compound  space group  functional  cell volume [Å³]  number of formula units Z
YRb3Cl6  #84  r2SCAN+rVV10  601.4  2